cubic Ti₃Te in Pm3̄n, cubic by PBE -> total magnetic moment per formula unit 0.00 μB
monoclinic W₇Ti₈Tl₈SeO₄₀F₈ in C2, monoclinic by r2SCANh -> total spin moment 0.00 μB/formula unit
Ba2NiGe2O7 in P-421m by WC (remark: another spin order may be lower) -> magnetic moment 2.00 μB/formula unit
Hf6Ge in P1 by r2SCAN -> magnetic moment 0.00 μB per formula unit
rhombohedral Na₃CaFe₂P₃O₁₂ in R3̄c, rhombohedral by r2SCAN+U -> magnetic moment 0.00 μB/formula unit
tetragonal Pt₂VNb₅ in P4̄m2, tetragonal by r2SCAN -> total magnetic moment 0.00 μB per formula unit
CsCoAcF6 in Imma by r2SCAN+U -> net magnetic moment 0.00 μB per formula unit
tetragonal Cu₂PtMn in I4/mmm, tetragonal by HISS -> net magnetic moment 4.59 μB/formula unit
Cu5CoO4 in Aea2 by r2SCAN (remark: another spin order may be lower) -> magnetic moment 3.99 μB per formula unit
cubic IrUSb in F4̄3m, cubic by BEEF-vdW (remark: another spin order may be lower) -> magnetic moment per formula unit 2.00 μB
rhombohedral RuFeCa₃S₈ in R3m, rhombohedral by PBEsol (remark: another spin order may be lower) -> magnetic moment 3.62 μB per formula unit
cubic ReMnHg₂O₆ in Fm3̄m, cubic by WC (remark: not the ground state) -> total magnetic moment per formula unit 3.96 μB
monoclinic V₃BaO₈ in P2₁/m, monoclinic by r2SCAN (remark: other calculations of this phase find no net moment) -> net magnetic moment 1.00 μB/formula unit
tetragonal K₃N₆Cl in P4/mmm, tetragonal by r2SCAN -> magnetic moment 0.00 μB/formula unit
K2NaP in Cmcm by HSE06 -> total spin moment 0.00 μB per formula unit
LaTiSc2O6 in R32 by PBEsol (remark: another spin order may be lower) -> magnetic moment per formula unit 1.0 μB
tetragonal SrCaO₄ in I4̄2d, tetragonal by HSE06 -> magnetic moment per formula unit 0.00 μB
In3FeO6 in Pc by PBE+U -> total magnetic moment 0.00 μB per formula unit
EuZn in P4/mmm by HSE06 -> total magnetic moment per formula unit 0.00 μB
ZrOsB in I41md by r2SCAN -> net moment per formula unit 0.00 μB
rhombohedral Al₂Fe₃V₃ in R3m, rhombohedral by r2SCAN -> total spin moment 2.99 μB/formula unit
rhombohedral CuNi₂Sr in R3m, rhombohedral by r2SCAN -> magnetic moment per formula unit 0.6 μB
trigonal GaCuO₂ in P3m1, trigonal by r2SCAN -> magnetic moment per formula unit 0.23 μB
tetragonal Pd₉NiMn₂ in P4/mmm, tetragonal by r2SCAN -> net moment 12.10 μB/formula unit
triclinic CrYLaO₆ in P1, triclinic by r2SCAN -> total magnetic moment per formula unit 0.00 μB
monoclinic InHgCuTe₃ in Cm, monoclinic by r2SCAN -> magnetic moment 0.00 μB/formula unit
Gd5Mo2O12 in C2/m by r2SCAN (remark: the magnetic order is undecided) -> magnetic moment 6.00 μB/formula unit
tetragonal TaSiSe in P4/nmm, tetragonal by r2SCAN -> net magnetic moment 0.00 μB/formula unit
tetragonal Cu₂PtRh in P4/mmm, tetragonal by PBEsol (remark: another spin order may be lower) -> total magnetic moment 1.01 μB per formula unit
cubic InFe₇N₂ in Fm3̄m, cubic by LDA -> total magnetic moment 9.87 μB per formula unit
Ru4BeSi2 in Pnma by r2SCAN -> magnetic moment 0.00 μB/formula unit
Rh2CrAl in P4/mmm by r2SCAN -> total spin moment 0.00 μB/formula unit